{"formula": "GaSe", "sg": "P-6m2", "xc": "r2SCAN, static, by perturbation theory", "maximum static SHG coefficient for parallel polarizations [pm/V]": 30.50, "powder-averaged static SHG coefficient [pm/V]": 21.05}